Ca2PtAu (Fm-3m, cubic), compare: structure; LDA against the same structure; ΔE (LDA) relative to the lower-lying structure reported for this attempt: 21 meV/atom
TiPdSi (Pnma, orthorhombic); r²SCAN; theoretical density: 6.87 g/cm³; energy of cohesion: 5.35 eV atom⁻¹; electronic DOS g(E_F): 0.13 per eV per atom
K4Ca4Mo2S9 (P-1); r²SCAN; theoretical density: 2.70 g/cm³; energy of cohesion: 4.23 eV atom⁻¹
Ba7TiSn6O21 (R-3, rhombohedral); HSE; atomic volume: 13.8 Å³ per atom